First-principles data

[r²SCAN] YGa₂/AlGaSb₂ (110) interface: interface energy = 0.61 J/m²
[r²SCAN] PdSn₄/ZnO (0001) interface: interface energy = 0.95 J/m²
[r²SCAN] NiSi/InAlAs₂ (110) interface: interface energy = 1.11 J/m²
[r²SCAN] NbC/InAs (001) interface: interface energy = 1.05 J/m²
[r²SCAN] Cr₃Ge/ZnS (110) interface: interface energy = 1.70 J/m²
[r²SCAN] Ag₃In/GaN (0001) interface: interface energy = 1.20 J/m²
[r²SCAN] Mg on Ge(111): interface energy = 0.15 J/m²
[r²SCAN] TaRu on β-Ga2O3(010): interface energy = 0.30 J/m²